Simulation summary

We ran r²SCAN+rVV10 on the 1L-phosphorene/Cd(10-10) interface and found that its change of vacuum level on adding the sheet is 0.285 eV.